First-principles data

Crystal  Symmetry  Theory  Visible light transmittance of a 10 nm metal film (DMFT) [%]  Paramagnetic gap from the DMFT optics calculation [eV]  DMFT optical conductivity integrated up to 0.5 eV, normalized to the band-structure value [%]  Absorption coefficient at a wavelength of 5000 nm from dynamical mean-field theory [per μm]  DMFT reflectance at 5000 nm [%]  Share of incident solar energy absorbed by a flat surface in DMFT [%]
Fe₃Ni₁₃  P6̄m2  r²SCAN+DMFT at 600 K with a fixed double counting  26  0.0  67  35.9  87  30.4